Calculated properties

wurtzite-derived Zn$_2$PN$_3$ was studied in r2SCAN, where its cell volume (24 atoms) equals 250.6 Å³.